Calculated properties

Pb3Yb4O12 in P-1, #2 by HSE06 hybrid DFT => theoretical E_g (direct) 2.60 eV
AgPu4O12 in C2/m by HSE06 hybrid DFT => theoretical E_g (direct) 1.17 eV
KMoCl6 in C2/c, #15 by HSE06 hybrid DFT => theoretical E_g (direct) 1.47 eV
antifluorite disodium selenide in Fm-3m, #225 by HSE06 hybrid DFT => theoretical E_g (direct) 3.05 eV, bandgap calculated with spin–orbit coupling (SOC) 2.92 eV, theoretical smallest direct gap including spin–orbit coupling (SOC) 2.92 eV